LiO (lithium peroxide) (C2/m) by HSE06 => cell volume V (8 atoms) 70.59 Å³
CaZn5Al2 (Immm) by r2SCAN => conventional cell volume 284.2 Å³, number of formula units Z 2
Ti2TaWN2 (P4mm) by HSE06 => unit cell volume (Z = 1) 73.03 Å³
SnSi2CGe2 (Imm2) by PBE => unit cell volume (Z = 2) 235.9 Å³
Mg2CrBi (Cmcm) by r²SCAN+rVV10 => volume of the unit cell 3470 Å³, number of atoms in the cell 160, volume per atom 21.69 Å³
Mg2Nb2O7 (C2/m) by PBEsol => cell volume 295.6 Å³, number of atoms in the cell 22
Ba4Zn2AsP3 (Cm) by HSE06 => unit cell volume 583.2 Å³, number of formula units Z 2
HfZrFe2Si2 (P-62m) by PBE => conventional cell volume 266.1 Å³, number of atoms in the cell 18
Sr2HfS4 (I4/mmm) by LDA => unit cell volume 342.1 Å³, number of atoms in the cell 14
ordered In0.5Ga0.5S (Pmn2_1) by PBEsol => volume of the conventional unit cell (8 atoms) 170.7 Å³, volume per atom 21.33 Å³
Ti5Hg3 (Cmmm) by r2SCAN => cell volume 293.4 Å³, number of formula units Z 2, volume per atom 18.34 Å³
keatite (SiO2) (P43212) by Vashishta (force field) => conventional cell volume 491.0 Å³, number of atoms in the cell 36, volume per atom 13.64 Å³